## orthorhombic Fe3B in Pnma, (201) surface
r²SCAN results
E$_{vac}$ − E$_F$: 4.56 eV

## ZrOs$_2$ (10$\bar{1}$2) surface in P6$_3$/mmc, Zr termination above 2 Os, Zr and Os
r²SCAN results
E$_{vac}$ − E$_F$: 4.09 eV

## HfTi$_2$O, (100) thin film, about 9 Å thick (on the ordered crystal's own axes)
r²SCAN results
E$_{vac}$ − E$_F$: 4.04 eV

## Pd$_5$HgSb (102) surface in P4/mmm
r²SCAN results
E$_{vac}$ − E$_F$: 4.62 eV

## LaPr$_3$ (100) surface in I4/mmm
r²SCAN results
E$_{vac}$ − E$_F$: 2.68 eV

## TaFe$_7$C (010) surface in Cmmm
r²SCAN results
E$_{vac}$ − E$_F$: 3.97 eV

## LaPtGa2Ge in I4mm, (001) surface, ending in La over Ge
r²SCAN results
E$_{vac}$ − E$_F$: 2.63 eV

## dihafnium silicide (10$\bar{1}$0) surface in P$\bar{6}$2m, 18.8 Å film
PBEsol results
E$_{vac}$ − E$_F$: 3.92 eV

## NdNiC$_2$ (011) surface in Amm2, Ni termination above C
r²SCAN results
E$_{vac}$ − E$_F$: 3.91 eV

## DyCr2Si2 in I4/mmm, (101) surface, ending in Dy over Cr
r²SCAN results
E$_{vac}$ − E$_F$: 2.66 eV

## Zr6Rh7Al16 in Fm-3m, (111) surface, ending in 3 Zr over 3 Al
r²SCAN results
E$_{vac}$ − E$_F$: 3.90 eV

## LaAu in Pnma, (210) surface, ending in Au over La
r²SCAN results
E$_{vac}$ − E$_F$: 2.94 eV

## Ti4SiN2 in P63/mmc, (10-12) surface
r²SCAN results
E$_{vac}$ − E$_F$: 3.64 eV

## Y$_5$Al (001) surface in P4/mmm, Y termination above Al
r²SCAN results
E$_{vac}$ − E$_F$: 3.25 eV

## Pt$_3$Be$_2$ (11$\bar{2}$2) surface in P$\bar{3}$m1
r²SCAN results
E$_{vac}$ − E$_F$: 4.83 eV

## La$_2$YRhAl$_3$Si$_2$ (011) surface in Amm2, a half-occupied layer of Al termination above Si and La
r²SCAN results
E$_{vac}$ − E$_F$: 3.72 eV

## Ti$_2$NbGe$_6$ (001) surface in C222, 20.2 Å film
r²SCAN results
E$_{vac}$ − E$_F$: 4.16 eV

## CaIrGaAl (001) surface in C2/m, 21.3 Å film
OFR2 results
E$_{vac}$ − E$_F$: 3.90 eV

## FeNi$_3$ (20$\bar{1}$) surface in C2/m, Fe termination above Ni
r²SCAN results
E$_{vac}$ − E$_F$: 4.09 eV

## half-Heusler YPdSb (111) surface in F$\bar{4}$3m, a half-occupied layer of Y termination above Sb
r²SCAN results
E$_{vac}$ − E$_F$: 2.00 eV

## spinel tricobalt tetrasulfide (100) surface, a half-occupied layer of Co termination above 2 S
r²SCAN results
E$_{vac}$ − E$_F$: 5.37 eV

## Fe$_4$Co$_3$ (10$\bar{1}$4) surface in R$\bar{3}$m
r²SCAN results
E$_{vac}$ − E$_F$: 4.13 eV

## LaAsO in P21/m, (001) surface, ending in As over As
r²SCAN results
E$_{vac}$ − E$_F$: 4.75 eV

## CaPd$_3$Au$_2$ (0001) surface in R$\bar{3}$m, 14.0 Å film
PBEsol results
E$_{vac}$ − E$_F$: 3.79 eV

## Co2Ni in Cmcm, (100) surface, ending in half a plane of Ni over Co
r²SCAN results
E$_{vac}$ − E$_F$: 4.47 eV

## HfRhGa (10$\bar{1}$0) surface in P$\bar{6}$2m, a half-occupied layer of Ga termination above Rh
r²SCAN results
E$_{vac}$ − E$_F$: 4.31 eV

## Ti6Co16Si7 in Fm-3m, (110) surface, ending in Ti2Co8Si3 over 2 Co
r²SCAN results
E$_{vac}$ − E$_F$: 4.54 eV

## Ti$_5$Se$_4$ (110) surface in I4/m, 13.6 Å film
r²SCAN results
E$_{vac}$ − E$_F$: 3.58 eV

## La$_2$CoSb$_4$ (112) surface in P$\bar{4}$m2
r²SCAN results
E$_{vac}$ − E$_F$: 3.96 eV

## Y$_5$Zr$_3$Ni$_{16}$As$_{12}$ (11$\bar{2}$0) surface in P$\bar{6}$2m, Y$_2$Ni$_3$ termination above ZrAs$_2$
r²SCAN results
E$_{vac}$ − E$_F$: 3.15 eV

## TaPd (110) surface in P4/mmm, 9.8 Å film
HSE06 results
E$_{vac}$ − E$_F$: 4.17 eV

## TmAl2 in Fd-3m, (110) surface, ending in TmAl over Al
r²SCAN results
E$_{vac}$ − E$_F$: 3.44 eV